rhombohedral ordered GeTe₀.₈₇₅Se₀.₁₂₅ (R3m) was studied in r2SCAN+rVV10 shifted to the HSE06 gap, where its calculated excess of the optical onset over the energy gap equals 0.30 eV, its absorption threshold for vertical transitions at α = 10 μm⁻¹ equals 1.17 eV, its direct absorption coefficient at 589 nm equals 110 per μm and its theoretical maximum power conversion efficiency of a 0.5 μm thick solar cell from direct absorption equals 17.3 %. Within r2SCAN shifted to the HSE06 gap+SOC, monoclinic HgZn₂Te₃ (Cc) is found to have a calculated excess of the optical onset over the energy gap of 0.00 eV, an absorption threshold for vertical transitions at α = 10 μm⁻¹ of 2.39 eV, a direct absorption coefficient at 589 nm of 5.5 per μm and a theoretical maximum power conversion efficiency of a 0.5 μm thick solar cell from direct absorption of 27.9 %. Within r2SCAN+rVV10 shifted to the HSE06 gap, triclinic RbRuH₂Cl₈ (P1̄) is found to have a calculated excess of the optical onset over the energy gap of 0.03 eV, an absorption threshold for vertical transitions at α = 10 μm⁻¹ of 2.08 eV and a theoretical maximum power conversion efficiency of a 0.5 μm thick solar cell from direct absorption of 23.0 %. CrSnO4 (C2/m) was studied in r2SCAN+U shifted to the HSE06 gap, where its calculated excess of the optical onset over the energy gap equals 0.01 eV, its absorption threshold for vertical transitions at α = 10 μm⁻¹ equals 1.97 eV and its theoretical maximum power conversion efficiency of a 0.5 μm thick solar cell from direct absorption equals 24.6 %. Within r2SCAN shifted to the HSE06 gap, trigonal BiFeIO₆ (P3̄1c) is found to have a calculated excess of the optical onset over the energy gap of 0.19 eV, an absorption threshold for vertical transitions at α = 10 μm⁻¹ of 1.45 eV and a theoretical maximum power conversion efficiency of a 0.5 μm thick solar cell from direct absorption of 27.5 %. Within r2SCAN+rVV10 shifted to the HSE06 gap, orthorhombic RbSb₃Se₅ (Pnma) is found to have a calculated excess of the optical onset over the energy gap of 0.05 eV, an absorption threshold for vertical transitions at α = 10 μm⁻¹ of 1.77 eV, a direct absorption coefficient at 589 nm of 25 per μm and a theoretical maximum power conversion efficiency of a 0.5 μm thick solar cell from direct absorption of 29.6 %. ZrAl2B28 (P1) was studied in r2SCAN shifted to the HSE06 gap, where its calculated excess of the optical onset over the energy gap equals 0.13 eV, its absorption threshold for vertical transitions at α = 10 μm⁻¹ equals 1.29 eV, its direct absorption coefficient at 589 nm equals 19 per μm and its theoretical maximum power conversion efficiency of a 0.5 μm thick solar cell from direct absorption equals 15.3 %. trigonal Cr₃TeI₆Br (P3m1) was studied in r2SCAN+U+rVV10 shifted to the HSE06 gap, where its calculated excess of the optical onset over the energy gap equals 0.36 eV, its absorption threshold for vertical transitions at α = 10 μm⁻¹ equals 1.93 eV, its direct absorption coefficient at 589 nm equals 16 per μm and its theoretical maximum power conversion efficiency of a 0.5 μm thick solar cell from direct absorption equals 21.0 %.